[DFT-r2SCAN] trigonal U2AsON (#156): electric field gradient (EFG) V_zz at arsenic nuclei = -2.55 ×10²¹ V/m², quadrupole asymmetry parameter for arsenic = 0.59, modulus of the arsenic nuclear quadrupole coupling e²Qq/h = 19.2 MHz, highest-frequency As NQR line = 10.1 MHz, electric field gradient (EFG) V_zz at oxygen nuclei = -0.99 ×10²¹ V/m², quadrupole asymmetry parameter for oxygen = 0.66
[DFT-r2SCAN] Chevrel-phase SrMo6Se8: electric field gradient (EFG) V_zz at strontium nuclei = -5.25 ×10²¹ V/m², quadrupole asymmetry parameter for strontium = 0.00, modulus of the strontium nuclear quadrupole coupling e²Qq/h = 38.7 MHz, highest-frequency Sr NQR line = 6.45 MHz, electric field gradient (EFG) V_zz at molybdenum nuclei = -3.13 ×10²¹ V/m², quadrupole asymmetry parameter for molybdenum = 0.36
[DFT-r2SCAN] tetragonal SrAgAu2In (#119): electric field gradient (EFG) V_zz at indium nuclei = -5.58 ×10²¹ V/m², quadrupole asymmetry parameter for indium = 0.00, modulus of the indium nuclear quadrupole coupling e²Qq/h = 104 MHz, highest-frequency In NQR line = 17.4 MHz
[DFT-r2SCAN] hexagonal Ca3Rh (#176): electric field gradient (EFG) V_zz at calcium nuclei = 1.96 ×10²¹ V/m², quadrupole asymmetry parameter for calcium = 0.22, modulus of the calcium nuclear quadrupole coupling e²Qq/h = 1.93 MHz, highest-frequency Ca NQR line = 0.412 MHz, electric field gradient (EFG) V_zz at rhodium nuclei = 2.83 ×10²¹ V/m², quadrupole asymmetry parameter for rhodium = 0.00
[DFT-r2SCAN] Sc3Mg3PdGe2 (P-62m): electric field gradient (EFG) V_zz at scandium nuclei = -0.75 ×10²¹ V/m², quadrupole asymmetry parameter for scandium = 0.69, modulus of the scandium nuclear quadrupole coupling e²Qq/h = 3.99 MHz, highest-frequency Sc NQR line = 0.812 MHz, electric field gradient (EFG) V_zz at magnesium nuclei = 0.95 ×10²¹ V/m², quadrupole asymmetry parameter for magnesium = 0.56
[DFT-r2SCAN] hexagonal CsCr3Se3 (#176): electric field gradient (EFG) V_zz at cesium nuclei = 6.05 ×10²¹ V/m², quadrupole asymmetry parameter for cesium = 0.00, modulus of the cesium nuclear quadrupole coupling e²Qq/h = 0.502 MHz, highest-frequency Cs NQR line = 0.107 MHz, electric field gradient (EFG) V_zz at chromium nuclei = 2.71 ×10²¹ V/m², quadrupole asymmetry parameter for chromium = 0.87
[DFT-r2SCAN] orthorhombic NiSnAs (#31): electric field gradient (EFG) V_zz at nickel nuclei = -2.89 ×10²¹ V/m², quadrupole asymmetry parameter for nickel = 0.51, modulus of the nickel nuclear quadrupole coupling e²Qq/h = 11.3 MHz, highest-frequency Ni NQR line = 5.89 MHz, electric field gradient (EFG) V_zz at tin nuclei = -11.6 ×10²¹ V/m², quadrupole asymmetry parameter for tin = 0.05
[DFT-r2SCAN] tetragonal YScP2 (#123): electric field gradient (EFG) V_zz at yttrium nuclei = 0.33 ×10²¹ V/m², quadrupole asymmetry parameter for yttrium = 0.00, electric field gradient (EFG) V_zz at scandium nuclei = -0.24 ×10²¹ V/m², quadrupole asymmetry parameter for scandium = 0.00, modulus of the scandium nuclear quadrupole coupling e²Qq/h = 1.29 MHz, highest-frequency Sc NQR line = 0.277 MHz
[r2SCAN+rVV10] orthorhombic Cs2NaPbBr5 (#36): electric field gradient (EFG) V_zz at sodium nuclei = 0.93 ×10²¹ V/m², quadrupole asymmetry parameter for sodium = 0.68, modulus of the sodium nuclear quadrupole coupling e²Qq/h = 2.34 MHz, highest-frequency Na NQR line = 1.26 MHz, electric field gradient (EFG) V_zz at lead nuclei = 8.19 ×10²¹ V/m², quadrupole asymmetry parameter for lead = 0.75
[DFT-r2SCAN] cubic Ba2RuH6 (#225): electric field gradient (EFG) V_zz at barium nuclei = 0.00 ×10²¹ V/m², electric field gradient (EFG) V_zz at ruthenium nuclei = 0.00 ×10²¹ V/m², electric field gradient (EFG) V_zz at hydrogen nuclei = 0.84 ×10²¹ V/m², quadrupole asymmetry parameter for hydrogen = 0.00, modulus of the hydrogen nuclear quadrupole coupling e²Qq/h = 0.058 MHz, highest-frequency H NQR line = 0.044 MHz
[DFT-r2SCAN] orthorhombic Sr2Ni2In (#65): electric field gradient (EFG) V_zz at strontium nuclei = -5.78 ×10²¹ V/m², quadrupole asymmetry parameter for strontium = 0.83, modulus of the strontium nuclear quadrupole coupling e²Qq/h = 42.6 MHz, highest-frequency Sr NQR line = 6.69 MHz, electric field gradient (EFG) V_zz at nickel nuclei = 1.13 ×10²¹ V/m², quadrupole asymmetry parameter for nickel = 0.66
[DFT-r2SCAN] rhombohedral Hf2SnN (#160): electric field gradient (EFG) V_zz at tin nuclei = -24.8 ×10²¹ V/m², quadrupole asymmetry parameter for tin = 0.00, electric field gradient (EFG) V_zz at nitrogen nuclei = -0.46 ×10²¹ V/m², quadrupole asymmetry parameter for nitrogen = 0.00, modulus of the nitrogen nuclear quadrupole coupling e²Qq/h = 0.230 MHz, highest-frequency N NQR line = 0.172 MHz
[r2SCAN+rVV10] La4N2Te2Se (C2/m): electric field gradient (EFG) V_zz at nitrogen nuclei = -1.45 ×10²¹ V/m², quadrupole asymmetry parameter for nitrogen = 0.29, modulus of the nitrogen nuclear quadrupole coupling e²Qq/h = 0.717 MHz, highest-frequency N NQR line = 0.589 MHz, electric field gradient (EFG) V_zz at tellurium nuclei = -1.14 ×10²¹ V/m², quadrupole asymmetry parameter for tellurium = 0.20
[r2SCAN+rVV10] monoclinic C6H8KN5O2 (#15): electric field gradient (EFG) V_zz at potassium nuclei = -1.61 ×10²¹ V/m², quadrupole asymmetry parameter for potassium = 0.81, modulus of the potassium nuclear quadrupole coupling e²Qq/h = 2.34 MHz, highest-frequency K NQR line = 1.29 MHz, electric field gradient (EFG) V_zz at oxygen nuclei = -12.6 ×10²¹ V/m², quadrupole asymmetry parameter for oxygen = 0.86
[DFT-r2SCAN] orthorhombic KPbRhO4 (#74): electric field gradient (EFG) V_zz at rhodium nuclei = -2.30 ×10²¹ V/m², quadrupole asymmetry parameter for rhodium = 0.45
[r2SCAN+rVV10] K2SnTe3 (Cmce): electric field gradient (EFG) V_zz at tin nuclei = 8.00 ×10²¹ V/m², quadrupole asymmetry parameter for tin = 0.37